Computed values

Q: What does mBEEF give for tribarium silicate (Ba3SiO5) (I4/mcm)?
A: The enthalpy of formation is -3.20 eV/atom.

Q: What does rVV10 give for a sheet of Mn2Ga2Se5 (remark: not the ground state)?
A: The enthalpy of formation is -0.40 eV/atom.

Q: What does r²SCAN+D3(BJ) give for Sb2O2S (P21/m)?
A: The enthalpy of formation is -0.96 eV/atom.

Task: estimate the LDA result for ScInGe2O7 (C2/m) (67% unlike-species pairs, C2 ordering) (remark: doubtful: it includes the strain energy of another functional's geometry).
Answer: enthalpy of formation -2.40 eV/atom

Q: What does r2SCAN give for Sr2ScGaO5 (Ima2)?
A: The enthalpy of formation is -3.08 eV/atom.

Task: estimate the r2SCAN result for Au2RbCsBr2F4 (Cm) (remark: doubtful: it relaxed to a cell whose proportions differ from the given one's by over 8%).
Answer: enthalpy of formation -1.65 eV/atom

Task: estimate the r2SCAN result for InNiBa (C2/m).
Answer: enthalpy of formation -0.32 eV/atom

Q: What does r²SCAN+U give for NiHfB2O6 (R-3)?
A: The enthalpy of formation is -2.76 eV/atom.

Task: estimate the r2SCAN result for layered perovskite SRO214.
Answer: enthalpy of formation -2.35 eV/atom

Task: estimate the r²SCAN+rVV10 result for EuCsAsTe3 (P21/c).
Answer: enthalpy of formation -1.00 eV/atom

Q: What does r²SCAN+rVV10 give for C20H22Br2N2O2 (P-1)?
A: The enthalpy of formation is -0.18 eV/atom.

Task: estimate the r2SCAN result for Ca4PNBr2 (P2/m).
Answer: enthalpy of formation -1.66 eV/atom

Q: What does r2SCAN give for FeCr7V (Fmm2) (remark: doubtful: the run may have ended in a false, metastable or unconverged electronic or spin state)?
A: The enthalpy of formation is 0.24 eV/atom.

Q: What does r2SCAN give for Ag5Co6Nb (Cmmm) (remark: doubtful)?
A: The enthalpy of formation is 0.38 eV/atom.

Measurements on InP (F-43m) find a formation enthalpy of -88.7 kJ/mol (298 K).
Task: estimate the PBEsol result for indium monophosphide (InP) (Pa-3).
Answer: enthalpy of formation -0.10 eV/atom

Q: What does r2SCAN give for Sr2Pd2Sn3 (C2/m)?
A: The enthalpy of formation is -0.67 eV/atom.